With DFT-r2SCAN, we obtain for Sr4AuSn [No. 15] a field gradient Vzz (Sn) of 9.39 ×10²¹ V/m² and a field gradient's asymmetry (Sn) of 0.02.
Calculations on BiSb [No. 160] with r2SCAN+rVV10 yield a field gradient Vzz (Bi) of -5.17 ×10²¹ V/m², a field gradient's asymmetry (Bi) of 0.00, a quadrupole coupling size (Bi) of 52.8 MHz, a highest NQR line (Bi) of 8.80 MHz, a field gradient Vzz (Sb) of -5.91 ×10²¹ V/m² and a field gradient's asymmetry (Sb) of 0.00.
With r2SCAN+U, we obtain for NiPtCrO6 [No. 163] a field gradient Vzz (Ni) of 0.81 ×10²¹ V/m², a field gradient's asymmetry (Ni) of 0.00, a quadrupole coupling size (Ni) of 3.19 MHz, a highest NQR line (Ni) of 1.59 MHz, a field gradient Vzz (Cr) of 4.32 ×10²¹ V/m² and a field gradient's asymmetry (Cr) of 0.00.
Calculations on SrMgAl2Ge2 [P-3m1] with DFT-r2SCAN yield a field gradient Vzz (Ge) of -6.95 ×10²¹ V/m², a field gradient's asymmetry (Ge) of 0.00, a quadrupole coupling size (Ge) of 32.9 MHz and a highest NQR line (Ge) of 5.49 MHz.
Calculations on La2ScIr4Sb3 [P-4m2] with DFT-r2SCAN yield a field gradient Vzz (La) of 5.27 ×10²¹ V/m², a field gradient's asymmetry (La) of 0.00, a quadrupole coupling size (La) of 26.2 MHz, a highest NQR line (La) of 5.62 MHz, a field gradient Vzz (Sc) of 1.80 ×10²¹ V/m² and a field gradient's asymmetry (Sc) of 0.00.
With DFT-r2SCAN, we obtain for MgZnPdO4 [No. 74] a field gradient Vzz (Mg) of 1.56 ×10²¹ V/m², a field gradient's asymmetry (Mg) of 0.15, a quadrupole coupling size (Mg) of 7.51 MHz, a highest NQR line (Mg) of 2.24 MHz, a field gradient Vzz (Zn) of -5.31 ×10²¹ V/m² and a field gradient's asymmetry (Zn) of 0.37.
With DFT-r2SCAN, we obtain for Cs2Pb2Si2O7 [P-3m1] a field gradient Vzz (Si) of 2.98 ×10²¹ V/m² and a field gradient's asymmetry (Si) of 0.00.
With DFT-r2SCAN, we obtain for TiPd7Cu4 [No. 164] a field gradient Vzz (Ti) of -1.59 ×10²¹ V/m², a field gradient's asymmetry (Ti) of 0.00, a quadrupole coupling size (Ti) of 9.48 MHz and a highest NQR line (Ti) of 2.03 MHz.
With DFT-r2SCAN, we obtain for Ti2MoAl2 [C2/m] a field gradient Vzz (Ti) of -2.41 ×10²¹ V/m², a field gradient's asymmetry (Ti) of 0.95, a quadrupole coupling size (Ti) of 14.4 MHz, a highest NQR line (Ti) of 2.78 MHz, a field gradient Vzz (Mo) of -7.76 ×10²¹ V/m² and a field gradient's asymmetry (Mo) of 0.61.
Calculations on Mg5PdZn2 [No. 140] with DFT-r2SCAN yield a field gradient Vzz (Pd) of 1.22 ×10²¹ V/m², a field gradient's asymmetry (Pd) of 0.00, a quadrupole coupling size (Pd) of 19.5 MHz, a highest NQR line (Pd) of 5.84 MHz, a field gradient Vzz (Zn) of -4.13 ×10²¹ V/m² and a field gradient's asymmetry (Zn) of 0.01.
With DFT-r2SCAN, we obtain for Sc3MgPd12 [No. 123] a field gradient Vzz (Mg) of 0.06 ×10²¹ V/m², a field gradient's asymmetry (Mg) of 0.00, a quadrupole coupling size (Mg) of 0.299 MHz and a highest NQR line (Mg) of 0.090 MHz.
Calculations on Tb3Co3Ga [No. 63] with DFT-r2SCAN yield a field gradient Vzz (Ga) of 6.98 ×10²¹ V/m², a field gradient's asymmetry (Ga) of 0.76, a quadrupole coupling size (Ga) of 28.9 MHz and a highest NQR line (Ga) of 15.8 MHz.